First-principles data

Compound  Symmetry  Method  Result
SnNbTi2  #225  PET-OMat-S (machine-learned potential)  volume of the unit cell 287.9 Å³; number of atoms in the cell 16
Mg2Cd3Se3S2  Cm  GGA-PBEsol  volume of the unit cell 516.6 Å³; number of formula units Z 2
HfSc2Se4  #65  r²SCAN  volume of the unit cell 314.6 Å³; number of atoms in the cell 14; volume per atom 22.47 Å³
MgPdSr  #187  GGA-PBEsol  volume of the unit cell (3 atoms) 77.62 Å³
MoTiGe  #160  r²SCAN  volume of the unit cell (hexagonal axes) 158.3 Å³; number of formula units Z 3
InV3O6  #146  MACE-MPA-0 (machine-learned potential)  volume of the unit cell (hexagonal axes) 336.6 Å³; number of formula units Z 3
monoclinic GaInO3  #12  HSE  volume of the unit cell 247.0 Å³; number of atoms in the cell 20; volume per atom 12.35 Å³
TlBBr3  #14  r2SCAN+rVV10  volume of the unit cell 541.0 Å³; number of atoms in the cell 20; volume per atom 27.05 Å³
CaBrF  F-43m  TM  volume of the unit cell (12 atoms) 265.2 Å³
BiTaO4  C2  HSE  volume of the unit cell (12 atoms) 184.3 Å³; volume per atom 15.35 Å³
AlInP2  #115  PET-OMat-S (machine-learned potential)  volume of the unit cell 93.71 Å³; number of formula units Z 1; volume per atom 23.43 Å³
Ti2LuNaO6  #31  r²SCAN  volume of the unit cell (20 atoms) 215.4 Å³; volume per atom 10.77 Å³
WTeO5  #13  r2SCAN+rVV10  volume of the unit cell 199.4 Å³; number of formula units Z 2
FeSi  #191  PET-OMat-S (machine-learned potential)  volume of the unit cell 78.29 Å³; number of formula units Z 3; volume per atom 13.05 Å³
TiNb3S4Se4  P3m1  HSE06+D3(BJ)  volume of the unit cell (12 atoms) 234.6 Å³
K5AuBi2  R-3m  r²SCAN  volume of the unit cell (hexagonal axes) 925.4 Å³; number of atoms in the cell 24; volume per atom 38.56 Å³
Tl2TeBr6  #128  revTPSS  volume of the unit cell 610.0 Å³; number of formula units Z 2
In2GaTlSb4  Pm  PET-OMat-S (machine-learned potential)  volume of the unit cell 283.5 Å³; number of atoms in the cell 8
LiAuCa  #44  r2SCAN+SOC  volume of the unit cell 259.5 Å³; number of formula units Z 4; volume per atom 21.63 Å³
Pt11RuTm4  #83  r²SCAN  volume of the unit cell 1330 Å³; number of formula units Z 5; volume per atom 16.63 Å³
WVO4  Pnc2  GGA-PBEsol  volume of the unit cell 124.3 Å³; number of formula units Z 2
ZrHf4CN4  #44  MACE-MPA-0 (machine-learned potential)  volume of the unit cell 237.8 Å³; number of atoms in the cell 20
Al2MgO4  #160  r²SCAN  volume of the unit cell (hexagonal axes, Z = 12) 793.0 Å³
Ni2NbNaSb2  #122  r²SCAN  volume of the unit cell 440.9 Å³; number of formula units Z 4; volume per atom 18.37 Å³